DFT results

With rVV10, we obtain for CoNiAl2 (P4/mmm) a unit cell volume (4 atoms) of 47.93 Å³.
With PBEsol, we obtain for Sr2YFe3O9 (P-3m1) a unit cell volume of 160.6 Å³, a number of atoms in the cell of 15 and a volume per atom of 10.71 Å³.